DFT results

AuNa2As (space group Cmcm, orthorhombic) by r2SCAN+rVV10 => total magnetic moment 0.00 μB per formula unit
Ir12FeMn3 (space group Im-3m, cubic) by r2SCAN (remark: another spin order may be lower) => total magnetic moment 10.24 μB per formula unit
YBaK2Se3Br (space group P21/m, monoclinic) by r2SCAN => total magnetic moment 0.00 μB per formula unit
cubic BAs (space group F-43m) by HSE06+D3 => total magnetic moment 0.00 μB per formula unit